DFT results

Within OFR2, cubic aluminium nitride (AlN) (F-43m) is found to have an enthalpy of formation of -1.48 eV/atom. As measured, AlN (P63mc) has a formation enthalpy of -318 kJ/mol, or -1.648 eV/atom (298.15 K). Y3Ag4Al4 (Immm) was studied in r2SCAN, where its enthalpy of formation equals -0.39 eV/atom. hexagonal zirconium(III) chloride (ZrCl3) (P63/mcm) was studied in r²SCAN0, where its enthalpy of formation equals -2.12 eV/atom. Experimentally, ZrCl3 (trigonal, P-3m1) has a formation enthalpy of -714.2 kJ/mol, or -1.851 eV/atom (298 K). Within revTPSS, tetragonal barium manganese arsenide (BaMn2As2) (I4/mmm) is found to have an enthalpy of formation of -0.72 eV/atom. monoclinic cadmium tin zinc telluride (Cd2SnZn2Te5) (Cm) (Cm order with 53% unlike pairs) was studied in PET-MAD-S 1.6 (machine-learned potential), where its enthalpy of formation equals -0.44 eV/atom. Within PBEsol, orthorhombic tantalum cobalt silicide (TaCoSi) (Pnma) is found to have an enthalpy of formation of -0.79 eV/atom. Within BEEF-vdW, monoclinic bismuth tetroxide (BiO2) (C2/c) is found to have an enthalpy of formation of -1.07 eV/atom. PrFe2Ge2 (I4/mmm) was studied in r2SCAN, where its enthalpy of formation equals -0.44 eV/atom. Within r2SCAN, rhombohedral thallium oxide (TlO) (R-3m) is found to have an enthalpy of formation of -0.71 eV/atom. Co2NiGe3 (C2/m) was studied in rVV10 (remark: doubtful: it includes the strain energy of another functional's geometry), where its enthalpy of formation equals 0.05 eV/atom. Within r²SCAN+rVV10, monoclinic InGa6P4Sb3 (Cm) is found to have an enthalpy of formation of -0.30 eV/atom. Within r2SCAN, LiRa2AtO6 (Fm-3m) is found to have an enthalpy of formation of -1.79 eV/atom.